Q: What does r2SCAN+rVV10 give for W2SnS5Te [Cm]?
A: The V/N is 22 Å^3/atom.